First-principles data

- RhSiSr (No. 129): hybrid DFT (HSE06) lowest zone-centre optic mode frequency (negative when imaginary) 90.57 cm-1
- NbSi8W3 (No. 123): PET-OMAD-S (machine-learned potential) lowest zone-centre optic mode frequency (negative when imaginary) 82.31 cm-1